{"formula": "HgNa2O2", "sg": "I4/mmm", "xc": "r2SCAN", "mean electron effective mass [electron masses]": 0.70}
{"formula": "ScMgRhSn", "sg": "F-43m", "xc": "r2SCAN", "mean electron effective mass [electron masses]": 0.88}